Calculated properties

LuNbCo4 [F-43m] / PBEsol+DMFT / γ$_{el}$ 25.086 mJ/(mol K²)
1T-VTe2 [P-3m1], +2.25% shear strain between [1-100] and [11-20] / PBEsol+DMFT / γ$_{el}$ 18.273 mJ/(mol K²)